DFT results

Formula & Symmetry & Method & Remark & Result \\
\hline
dicobalt boride & P6₃/mmc & r2SCAN-L & another spin order may be lower & net magnetic moment 2.05 μB per formula unit \\
K3Pb13 & Fm-3 & DFT-r2SCAN & - & net moment 0.00 μB/formula unit \\
ZrNb₂MoS₈ & Pmm2 & rVV10 & doubtful: two programs disagree under rVV10; another spin order may be lower & total spin moment 0.94 μB/formula unit \\
YFeB₂O₆ & R3̄ & r2SCAN+rVV10 & not the ground state & total spin moment 5.0 μB/formula unit \\
GdCrNiB₆ & Imm2 & DFT-r2SCAN & - & total magnetic moment per formula unit 5.97 μB \\
Ge₃As₂Te₆ & R3̄m & r2SCAN+rVV10 & - & total magnetic moment 0.00 μB per formula unit \\
Sc₂Be₁₇ & R3̄m & DFT-PBE & - & net moment 0.00 μB per formula unit \\
Rb3Ag3Bi2 & R-3m & r2SCAN+rVV10 & - & total magnetic moment 0.00 μB per formula unit \\
MnPd₄Cu₄ & I4/mmm & DFT-PBEsol & - & net magnetic moment 4.35 μB per formula unit \\
Lu₂ZrO₅ & Cmcm & DFT-HSE06 & - & magnetic moment 0.00 μB/formula unit \\
K₆Ca(NO₃)₈ & R3m & r2SCANh & - & total magnetic moment 0.00 μB/formula unit \\
LiMnSe₂ & Pbcn & DFT-r2SCAN & - & magnetic moment 4.0 μB/formula unit \\
α-RbYW₂O₈ & - & DFT-HSE06 & - & magnetic moment 0.00 μB per formula unit \\
Nd3Tl & Pm-3m & DFT-PBE & other calculations of this phase find no net moment & total magnetic moment 11.72 μB per formula unit \\
Ba₂SrCu₂Sc₂O₅Se₂ & Cmmm & DFT-r2SCAN & - & magnetic moment per formula unit 0.00 μB \\
HgAsP & Pna2₁ & DFT-r2SCAN & - & magnetic moment 0.00 μB per formula unit \\